1. Sc4P2SbAsO16 [Immm]: GGA-PBEsol average volume per atom 10.4 Å³/atom
2. Zr4Sc [I4/m]: r²SCAN average volume per atom 23.4 Å³/atom
3. YLa5Se4 [I4/m]: PET-OMat-S (machine-learned potential) average volume per atom 30.0 Å³/atom
4. ZnMg2Se2Te [I-4m2]: PET-OMat-S (machine-learned potential) average volume per atom 28.1 Å³/atom